LaY2Rh3C6 (space group C2) was studied in HSE06, where its volume of the unit cell equals 331.1 Å³ and its number of atoms in the cell equals 24.

Cr3Si-type Ta3Si was studied in r2SCAN, where its unit cell volume equals 132.5 Å³, its number of atoms in the cell equals 8 and its volume per atom equals 16.56 Å³.

Ba3AuGa (space group C2/m) was studied in r2SCAN, where its unit-cell volume equals 853.8 Å³, its number of atoms in the cell equals 20 and its volume per atom equals 42.69 Å³.

Within mBEEF, La2Al2Se (space group R-3m) is found to have a cell volume V (hexagonal axes) of 401.8 Å³ and a number of formula units Z of 3.

Within r2SCAN+U, CaFePuO6 (space group P-31c) is found to have a cell volume of 242.6 Å³, a number of formula units Z of 2 and a volume per atom of 13.48 Å³.

Within HSE06, La4Ti3O12 (space group R-3) is found to have a cell volume (hexagonal axes) of 696.6 Å³, a number of atoms in the cell of 57 and a volume per atom of 12.22 Å³.

Na3Mn2NiP3 (space group P4/nmm) was studied in r2SCAN, where its unit cell volume equals 320.9 Å³ and its number of atoms in the cell equals 18.

Within PET-OMat (a learned potential that was trained on PBE), at its own relaxed structure and not DFT's, fluorite-type PrH2 is found to have a conventional cell volume (Z = 4) of 171.0 Å³.

Within LDA+U, VSiO2 (space group R-3m) is found to have a cell volume (hexagonal axes, Z = 3) of 113.4 Å³.

FeRu2Sn3 (space group Imma) was studied in PBEsol, where its unit cell volume equals 451.8 Å³ and its number of formula units Z equals 4.

Rb5AgPoO2 (space group P4/mmm) was studied in r2SCAN+rVV10, where its cell volume V equals 305.3 Å³, its number of atoms in the cell equals 9 and its volume per atom equals 33.92 Å³.

Within r2SCAN, HfRhSn (space group P-62m) is found to have a unit cell volume (Z = 3) of 169.6 Å³ and a volume per atom of 18.85 Å³.

V6Mo2Mn (space group C2/m) was studied in MACE-MPA-0 (machine-learned potential), where its cell volume V equals 245.2 Å³, its number of formula units Z equals 2 and its volume per atom equals 13.62 Å³.

trirutile Fe2TeO6 was studied in r2SCAN, where its unit cell volume (18 atoms) equals 193.5 Å³.

Within WC, double perovskite Sr2AlNbO6 is found to have a unit-cell volume (Z = 4) of 470.1 Å³ and a volume per atom of 11.75 Å³.

ZrGeSi (space group Cmcm) was studied in r2SCAN, where its cell volume V equals 210.1 Å³ and its number of formula units Z equals 4.

Within MACE-MPA-0 (machine-learned potential), Y4Rh3Pt (space group P4/mmm) is found to have a volume of the conventional unit cell (8 atoms) of 165.0 Å³.

Within PBEsol, Ta3AuSnC2 (space group P2/m) is found to have a unit cell volume of 204.4 Å³ and a number of atoms in the cell of 14.

Within LDA, ZnAs2 (space group I4122) is found to have a unit cell volume (12 atoms) of 243.4 Å³.

Within PET-MAD-S 1.6+D3(BJ) (machine-learned potential), AgCuCdGeS4 (space group I-4) is found to have a cell volume of 334.7 Å³ and a number of atoms in the cell of 16.

PdAsS (space group P213) was studied in r2SCAN, where its unit cell volume equals 215.2 Å³, its number of formula units Z equals 4 and its volume per atom equals 17.93 Å³.

Within PBEsol, FePdAs2Se2 (space group P21) is found to have a cell volume (Z = 2) of 200.6 Å³.

Within r2SCAN+rVV10, CoFeSe3 (space group Pmn21) is found to have a cell volume (10 atoms) of 228.0 Å³ and a volume per atom of 22.80 Å³.

Within LDA, ZnAlSbTe (space group R3m) is found to have a unit-cell volume (hexagonal axes) of 340.2 Å³ and a number of formula units Z of 3.

FeAlBO4 (space group Pnma) was studied in r2SCAN+U, where its unit-cell volume equals 252.3 Å³ and its number of formula units Z equals 4.

Eu(SH)I (space group P63mc) was studied in r2SCAN+rVV10, where its unit cell volume equals 223.8 Å³ and its number of formula units Z equals 2.

AlSe (space group Fm-3m) was studied in r2SCAN, where its unit cell volume equals 160.6 Å³ and its number of formula units Z equals 4.

Ni4Au5Sn3 (space group P3m1) was studied in SevenNet-0 (machine-learned potential) (remark: doubtful: it relaxed to a cell whose proportions differ from the given one's by over 8%), where its cell volume V equals 208.0 Å³ and its number of formula units Z equals 1.

B5N3As2 (space group Imm2) was studied in PBEsol+SOC, where its unit cell volume equals 170.6 Å³, its number of atoms in the cell equals 20 and its volume per atom equals 8.531 Å³.

RbMgHF2 (space group P4/mmm) was studied in r2SCAN, where its volume of the unit cell (5 atoms) equals 67.60 Å³.

Ba2Pd4ZnIn3 (space group P-4m2) was studied in r2SCAN, where its volume of the conventional unit cell (10 atoms) equals 239.8 Å³.

SnNb2SeS4 (space group P21/c) was studied in r2SCAN+rVV10, where its conventional cell volume (32 atoms) equals 691.5 Å³ and its volume per atom equals 21.61 Å³.